## zinc-blende GaP (F-43m)
r²SCAN results
highest Γ-point phonon frequency including LO-TO splitting: 397 cm-1
LO phonon frequency at Γ: 397 cm-1
measured: zone-centre LO phonon = 403 cm⁻¹ (300 K, Raman)